| Crystal | System | Functional | Lowest optical phonon at the zone centre (negative if imaginary) [cm⁻¹] |
|---|---|---|---|
| alpha-GeTe | +1.5% shear strain between [0001] and [1-100] | PET-OMAD-S (machine-learned potential) | 72.41 |